Calculated properties

- MnCo3O8 (No. 186): r2SCAN+U unit cell volume 229.0 Å³, number of atoms in the cell 24
- Zn2MgS3 (No. 160): MS0 unit cell volume (hexagonal axes) 372.5 Å³, number of atoms in the cell 18
- Mo4Y2O15 (No. 14): DFT-r2SCAN volume of the unit cell 668.2 Å³, number of formula units Z 2, volume per atom 15.91 Å³
- HgCu2SiTe3Se (No. 8): DFT-r2SCAN volume of the unit cell 424.8 Å³, number of atoms in the cell 16
- Mo2V2STe7 (P3m1): rev-vdW-DF2 cell volume V 290.1 Å³, number of atoms in the cell 12, volume per atom 24.17 Å³
- MgKTeI (No. 156): mBEEF volume of the unit cell 154.9 Å³, number of formula units Z 1
- AlGa3N2As2 (Fmm2): revPBE+D3(BJ) unit-cell volume 519.6 Å³, number of formula units Z 4, volume per atom 16.24 Å³
- PdNi3Mg3O8 (No. 166): r2SCAN+U volume of the unit cell (hexagonal axes, 45 atoms) 446.8 Å³
- A15 SnNb3: MACE-MPA-0 (machine-learned potential) conventional cell volume 152.1 Å³, number of formula units Z 2
- Pb4Te3Se (No. 221): GFN1-xTB (tight binding) volume of the conventional unit cell 233.5 Å³, number of formula units Z 1
- Au4RbCs5I2 (No. 12): DFT-HSE06 unit cell volume 1283 Å³, number of formula units Z 2
- HfAgZn2 (Fm-3m): rSCAN cell volume V (Z = 4) 261.3 Å³
- WAlCN (No. 156): DFT-PBEsol volume of the unit cell 46.92 Å³, number of atoms in the cell 4
- cubic Laves phase Ir2Sr: MS2 unit cell volume 449.1 Å³, number of atoms in the cell 24
- Al5Mn2V (No. 139): DFT-PBEsol conventional cell volume 217.6 Å³, number of formula units Z 2, volume per atom 13.60 Å³
- ThRaF6 (No. 166): r2SCAN+rVV10 unit cell volume (hexagonal axes) 427.2 Å³, number of formula units Z 3
- HfTaSSe3 (P3m1): PBE+D3(BJ) unit cell volume 262.9 Å³, number of atoms in the cell 12, volume per atom 21.91 Å³
- CrLiGe2O6 (No. 15): r2SCAN+U unit cell volume (40 atoms) 446.0 Å³
- Ga4PN3 (No. 215): CHGNet 0.3.0 (machine-learned potential) conventional cell volume 114.4 Å³, number of atoms in the cell 8, volume per atom 14.30 Å³
- SnMg3SSe3 (No. 8): PET-MAD-S 1.6 (machine-learned potential) cell volume (16 atoms) 345.8 Å³, volume per atom 21.61 Å³
- TaAu3Se3S (No. 160): PET-OMat-S (machine-learned potential) unit-cell volume (hexagonal axes, 24 atoms) 700.1 Å³
- NbBiSr2O6 (No. 123): SevenNet-l3i5 (machine-learned potential) unit cell volume 156.2 Å³, number of atoms in the cell 10, volume per atom 15.62 Å³
- NaH2N (Pmmn): r2SCAN+D4 cell volume V 74.05 Å³, number of atoms in the cell 8
- Zn3BaLi9 (No. 12): DFT-r2SCAN volume of the conventional unit cell (Z = 2) 531.7 Å³